Simulation summary

monoclinic NbS2 (C2/m, No. 12) by optB88-vdW -> density of states within about 0.4 eV of the Fermi level 0.541 states/eV per atom
monoclinic In6N2P3Sb (Pm, No. 6) by LDA -> density of states within about 0.4 eV of the Fermi level 0.113 states/eV per atom
Ni2Se3S (C2/m) by r2SCAN+D3(BJ) -> density of states within about 0.4 eV of the Fermi level 0.441 states/eV per atom
orthorhombic Ti6Fe5Al (Immm, No. 71), at 12 GPa by OFR2 -> density of states within about 0.4 eV of the Fermi level 0.757 states/eV per atom
orthorhombic BaPd2P2 (Cmme, No. 67), Co dopant on a Pd site (4-fold site), 1 in 12 by HSE06 (remark: doubtful: the cells may differ in a second way, such as a distortion that only some of them made, so their differences needn't come from the stated change) -> density of states within about 0.4 eV of the Fermi level 0.296 states/eV per atom
trigonal Pt2In3 (P-3m1, No. 164), Au dopant on a Pt site, 1 in 18 by PBEsol -> density of states within about 0.4 eV of the Fermi level 0.235 states/eV per atom
tetragonal AgGaAl5 (P4/mmm, No. 123), neutral Ag monovacancy, 28-atom cell by LAK -> density of states within about 0.4 eV of the Fermi level 0.381 states/eV per atom
Zr3PtPdNiAl3 (P-62c) by TPSS -> density of states within about 0.4 eV of the Fermi level 0.500 states/eV per atom